DFT results

| formula | space group | functional | result |
|---|---|---|---|
| C12H10B2N2O2 | P2_1/c | r²SCAN+rVV10 | energy above the convex hull 258 meV atom⁻¹; E_coh 5.40 eV/atom; crystallographic density D_x 1.47 g/cc |
| Tl2ScPuS4 | P2/m | r²SCAN+rVV10 | energy above the convex hull 19 meV atom⁻¹; E_coh 4.66 eV/atom; crystallographic density D_x 6.89 g/cc; DFT+SOC formation energy -1.498 eV/atom |
| AuPClF3 | Pnma | r²SCAN+rVV10 | energy above the convex hull 0.0 meV atom⁻¹; E_coh 3.79 eV/atom; crystallographic density D_x 4.95 g/cc; DFT+SOC formation energy -1.896 eV/atom |
| Na7PaO6 | R3 | r2SCAN meta-GGA | energy above the convex hull 62 meV atom⁻¹; E_coh 4.33 eV/atom; crystallographic density D_x 4.05 g/cc; DFT+SOC formation energy -2.128 eV/atom |
| iron(II) diphosphate | C2/m | r²SCAN+U | energy above the convex hull 8 meV atom⁻¹; crystallographic density D_x 3.88 g/cc |
| SiOF2 | P2_1 | r²SCAN+rVV10 | energy above the convex hull 20 meV atom⁻¹; E_coh 5.63 eV/atom; crystallographic density D_x 2.58 g/cc |
| RbNaPb2I6 | R3 | r²SCAN+rVV10 | energy above the convex hull 53 meV atom⁻¹; E_coh 2.73 eV/atom; crystallographic density D_x 4.84 g/cc; DFT+SOC formation energy -0.980 eV/atom |
| Ruddlesden–Popper Cs3Pb2Br7 | - | r²SCAN+rVV10 | energy above the convex hull 31 meV atom⁻¹; E_coh 3.13 eV/atom; crystallographic density D_x 4.50 g/cc; DFT+SOC formation energy -1.510 eV/atom |